Formula  Space group  Functional  Remark  M_tot per f.u. [μB]
NdCd  Pm-3m, No. 221  r²SCAN  doubtful: the cells may be in different spin or electronic states, so their differences needn't come from the stated change  3.86
Ag₂Sn₂Ge₃P₆  I-42m, No. 121  r²SCAN  -  0.00
CsSn6Te8  C2/m  r2SCAN+rVV10  -  0.00
PtMn  Pm-3m, No. 221  r2SCAN+SOC  not the ground state  4.61